Computed values

crystal, symmetry, theory, unit cell volume [Å³], number of atoms in the cell, volume per atom [Å³]
FeNiZn₂, #123, r²SCAN, 48.47, 4, 12.12